Simulation summary

Within r2SCAN, PtPd8Ca2Sr (R-3m) is found to have a cell volume (hexagonal axes) of 668.5 Å³ and a number of atoms in the cell of 36.

Within r2SCAN+U+rVV10, VHgTl2Cl6 (I4/m) is found to have a unit cell volume of 512.0 Å³ and a number of formula units Z of 2.

RuW2Ta2 (Fmmm) was studied in r2SCAN, where its volume of the conventional unit cell (20 atoms) equals 324.4 Å³.

Within HSE06, iron(III) sulfide (P2_1/m) (remark: doubtful: it relaxed to a cell whose proportions differ from the given one's by over 8%) is found to have a unit cell volume of 155.8 Å³ and a number of formula units Z of 2.

Within PET-MAD-S 1.6 (machine-learned potential), Ge4Si3C (Cm) is found to have a cell volume (Z = 2) of 298.6 Å³.

Within r2SCAN, AlCu2O4 (Fd-3m) is found to have a cell volume V (56 atoms) of 541.5 Å³ and a volume per atom of 9.670 Å³.

PbSi (I-4m2) was studied in PET-MAD-S 1.6 (machine-learned potential), where its cell volume equals 98.00 Å³ and its number of atoms in the cell equals 4.

Pd5CaSi (P4/mmm) was studied in PBEsol, where its unit-cell volume equals 111.4 Å³ and its number of atoms in the cell equals 7.